With r2SCAN+U+rVV10, we obtain for Br1 Cl3 W1 in #2 a unit-cell volume (10 atoms) of 259.0 Å³ and a volume per atom of 25.90 Å³. With GGA-PBE, we obtain for Ba2 O6 Pb1 Ti1 in #225 a unit-cell volume of 582.1 Å³ and a number of atoms in the cell of 40. Calculations on Se1 Sn1 in #186 with rVV10 yield a unit-cell volume of 242.6 Å³ and a number of formula units Z of 4. Calculations on In1 La2 O6 Sc1 in #12 with SevenNet-l3i5 (machine-learned potential) yield a unit-cell volume (Z = 2) of 281.5 Å³. Calculations on C1 O1 S1 in #160 with r2SCAN+D3(BJ) yield a unit-cell volume (hexagonal axes, 9 atoms) of 187.4 Å³. Calculations on Sc12Ni6Ge in Im-3 with r²SCAN yield a unit-cell volume of 715.2 Å³ and a number of atoms in the cell of 38. Calculations on Na3N in P4/nmm with r2SCAN+rVV10 yield a unit-cell volume of 897.3 Å³ and a number of atoms in the cell of 32. With SG4, we obtain for AgAsS in Pnma a unit-cell volume of 270.9 Å³ and a number of formula units Z of 4.